## Te1 Zn1 [P63mc], antisite tellurium on the zinc sublattice (Te_Zn), Wyckoff 2b, x = 1/3, y = 2/3, z = 0.75, at the chemical potential limit most favourable to the defect
r2SCAN+rVV10 with HSE06 band edges results
remark: further charges may be stable
defect formation energy E^f for a mid-gap Fermi level: 1.79 eV